First-principles data

At the Boltzmann equation in PET-MAD, on a structure that the potential relaxed and DFT didn't, with Bi's mass set to 88.9 level, PbY3BiSi3O13 [P6_3, hexagonal] (temperature: 300, mass of: Bi, mass: 88.9) shows a wave-like tunneling fraction of κL at room temperature from the Boltzmann transport equation with a machine learning potential and one element's atomic mass altered of 55.57 %, a MLP-BTE ratio of four-phonon to total scattering for heat-conducting modes at room temperature, with the mass of one atomic species altered of 13.5 %, a Λ50 at room temperature (phonon BTE, MLIP, mass of one element changed) of 2.5 nm, an a-axis lattice thermal conductivity at room temperature (BTE, machine-learned potential, atomic mass of one element modified) of 0.96 W/(m K), a lattice thermal conductivity along the b axis at room temperature from the Boltzmann transport equation using a machine-learning potential with the atomic mass of one element changed of 0.96 W/(m K) and a lattice thermal conductivity along the c axis at room temperature (BTE, machine-learning potential) with the atomic mass of one element changed of 1.77 W/(m K).